First-principles data

## CdAuF$_5$ (P$\bar{1}$), -2.25% isotropic strain within the (001) plane
HSE06 hybrid DFT results
longest Au bond length in the first coordination shell: 1.922 Å